First-principles data

Compound & Symmetry & Case & Functional & Remark & Result \\
\hline
Rh2PtGe4 & C2/m & - & r2SCAN & metallic, and in good metals electrons carry most of the heat & Pugh's ratio B/G 2.14; longitudinal wave velocity 4.81 km s⁻¹; transverse wave speed c$_T$ 2.58 km s⁻¹; Debye velocity 2.88 km s⁻¹; Debye temperature T$_D$ 338 K; minimum phonon thermal conductivity 0.86 W m⁻¹ K⁻¹ \\
monoclinic Sn$_3$Ba$_2$Ge$_2$ & C2/m, #12 & - & r2SCAN & - & Re ε$_r$ at 633 nm wavelength 5.9; imaginary part of the dielectric function at 633 nm 19 \\
Sc2Pd5Al & Pbam & - & r2SCAN & - & crystal density 8.54 g/cm^3; cohesion energy 4.95 eV/atom; DOS at E$_F$ 0.694 per eV per atom \\
tetragonal Ir$_5$Ta$_4$Sb$_5$ & I$\bar{4}$, #82 & - & r2SCAN with spin–orbit coupling & The undoped crystal's own electrons and holes change the coefficient by 10 μV/K or more up to 10¹⁸ per cm³ at 900 K, and the second set's often at heavier doping and lower temperature too. Those values hang on the gap, and on giving electrons and holes the same relaxation time. HSE06 gives these bands a gap of 1.53 eV & undoped electrical conductivity over relaxation time at 600 K 0.00025 ×10¹⁸ per Ω m s; undoped electrical conductivity over relaxation time at 900 K 0.015 ×10¹⁸ per Ω m s \\
hexagonal Ti$_5$Ge$_3$N & P6$_3$/mcm, #193 & - & r2SCAN & - & electrical resistivity along the a axis at 300 K 85 μΩ·cm; resistivity parallel to c at 300 K 44 μΩ·cm \\
tetragonal IrRu$_4$Nb$_4$ & I4/mmm, #139 & - & r2SCAN & - & V/N 15.6 Å³ per atom \\
Ge2SeTe & R3m & +3% uniaxial strain along [1-100], other dimensions held & rVV10 & - & lowest q = 0 optical phonon frequency ν$_{opt}$ (minus sign if imaginary) 40.43 1/cm \\
fcc Pd(110) on top of monoclinic BiO$_2$(100) & - & - & r2SCAN+rVV10 & this method failed a lab check: work of separation & work of separation (WoS) 1.17 J m⁻² \\
rhombohedral Pt$_2$Te$_3$ & R$\bar{3}$m, #166 & - & r2SCAN+rVV10 & - & highest phonon frequency ω$_{max}$ 180 1/cm; mean vibrational frequency 126 1/cm; T$_D$ derived from the average phonon frequency 241 K; max. phononic bandgap width 0 1/cm; ZPVE 23.4 meV per atom; c$_v$ at 298 K 0.156 kJ/(kg K) \\
N-diniobium pentoxide & C2/m, #12 & n-type carriers & HSE06 with spin–orbit coupling & - & (S²σ/τ)_max at T = 300 K 3.8 ×10¹⁰ W/(m K² s); (S²σ/τ)_max at T = 600 K 7.9 ×10¹⁰ W/(m K² s); (S²σ/τ)_max at T = 900 K 12 ×10¹⁰ W/(m K² s) \\
TmPt$_{2}$Si$_{2}$ & I4/mmm, tetragonal & - & r2SCAN & - & ε$_2$^inter(3 eV) 11; ε$_2$^inter(5 eV) 7.7 \\
A15 Nb$_3$Te & - & (111) slab, terminated by half a layer of Nb, with Te beneath & r2SCAN & - & direction-averaged surface stress (tensile positive) 1.8 N/m \\
CdHClF2 & P21/m & - & r2SCAN+rVV10 & - & density of states effective mass for electrons 0.35 mₑ; electron effective density of states (Nc) at 300 K 5.2e+18 per cm³; energy separation between the two lowest conduction bands 1.71 eV; effective mass of holes 1.7 mₑ; DOS effective mass m*$_{DOS}$ (holes) 12 mₑ; 300 K effective density of valence-band states N$_V$ 1.1e+21 per cm³ \\
L12 ZnPt$_3$ & Pm$\bar{3}$m, #221 & - & r2SCAN & - & superconducting pairing gap 0.21 meV; relative spread of the superconducting gap 77 %; London magnetic penetration depth 37 nm; coherence length ξ 330 nm; γ (with electron-phonon mass enhancement) 14 mJ/(K² mol of formula units); density of states at the Fermi level for both spins 0.94 per eV per atom \\
orthorhombic Al$_2$CaSe$_2$S$_2$ & Cccm, #66 & - & r2SCAN & - & bulk modulus K 41 GPa \\
orthorhombic SnSi$_4$ & Imm2, #44 & - & r2SCAN & - & bulk modulus K 82 GPa \\
rhombohedral NdCsTe$_2$ & R$\bar{3}$m, #166 & - & r2SCAN with spin–orbit coupling & - & n$_i$(600 K) 3.2e+14 per cm³; n$_i$(900 K) 3.8e+16 per cm³ \\
monoclinic YO$_2$H$_2$I & P2$_1$/m, #11 & - & r2SCAN+rVV10 & - & shortest O–H distance 0.97 Å; shortest Y–O distance 2.31 Å; shortest H–I distance 2.93 Å \\
orthorhombic AgCNS & - & uniaxial strain ε = +1% along [001] & HSE06 & - & calculated minimum vertical band gap 3.587 eV \\
tetragonal ZnCu$_2$La$_3$ & P4/mmm, #123 & - & r2SCAN & - & V/N 25.0 Å³ per atom \\
triclinic C$_{18}$H$_4$F$_4$N$_4$O$_4$ & P$\bar{1}$, #2 & - & rVV10 & - & ΔH$_f$ -0.35 eV/atom \\
tetragonal Pd$_2$ZrCa & P4/mmm, #123 & - & r2SCAN & - & shortest Zr–Pd distance 2.81 Å; shortest Ca–Pd distance 3.20 Å \\
tetragonal Au$_4$CuMg$_5$ & P4/mmm, #123 & - & r2SCAN & - & copper 3d occupation number per atom 9.9; Cu 3d-band center vs. E$_F$ (occupied states) -3.08 eV; gold 5d occupation number per atom 9.8; Au 5d-band center vs. E$_F$ (occupied states) -5.12 eV \\
rhombohedral Cd$_4$MgSe$_2$Te$_3$ & R3m, #160 & - & HSE06 & - & lowest q = 0 optical phonon frequency ν$_{opt}$ (minus sign if imaginary) 23.15 1/cm \\